Simulation summary

Crystal & Space group & Method & Result \\
\hline
ScTiRh$_4$Ge$_4$ & Cmmm, no. 65 & r2SCAN meta-GGA & unit cell volume 324.2 Å³; number of formula units Z 2 \\
Hf$_3$V$_4$N$_8$ & P6$_3$/mmc, no. 194 & r2SCAN meta-GGA & unit cell volume 306.9 Å³; number of atoms in the cell 30 \\
Ag2ZnSnS4 & I-42m & MS-PBEl & unit cell volume 374.5 Å³; number of formula units Z 2; volume per atom 23.41 Å³ \\
BiGeSbTe4 & No. 12 & rev-vdW-DF2 & unit cell volume 890.4 Å³; number of atoms in the cell 28 \\
BaAg$_2$ZrF$_8$ & P2/m, no. 10 & r2SCAN meta-GGA & unit cell volume (12 atoms) 194.3 Å³ \\
Hg$_3$Cd & P6$_3$/m, no. 176 & r2SCAN meta-GGA & unit cell volume 201.0 Å³; number of atoms in the cell 8 \\
HfZr2NiCu2Al3 & Amm2 & r2SCAN meta-GGA & unit cell volume 290.0 Å³; number of formula units Z 2 \\
SrZrO$_3$ (strontium zirconate) & C2/m, no. 12 & DFT (PBEsol) & unit cell volume 301.3 Å³; number of atoms in the cell 20 \\